According to r²SCAN, Ca2Ni4SnSi in P-3m1 has a colour CIELAB (L*) of 73, a colour CIELAB (a*) of 3, a colour CIELAB (b*) of -5 and a colour CIELAB (C*) of 6.
According to r²SCAN, Ge2TaZr2 in P4/mbm, no. 127 has a colour CIELAB (L*) of 73, a colour CIELAB (a*) of 1, a colour CIELAB (b*) of 2 and a colour CIELAB (C*) of 3.